Calculated properties

Crystal; Space group; Functional; Result
monoclinic CsRbF3; Cm, #8; r²SCAN; "energy above hull (E_hull) 27 meV per atom; cohesive energy of the solid 3.16 eV atom⁻¹; density ρ 4.10 g/cm3"
triclinic C10H12IN3; P-1, #2; r2SCAN+rVV10; "energy above hull (E_hull) 257 meV per atom; cohesive energy of the solid 4.65 eV atom⁻¹; density ρ 1.82 g/cm3; formation energy with SOC 0.005 eV atom⁻¹"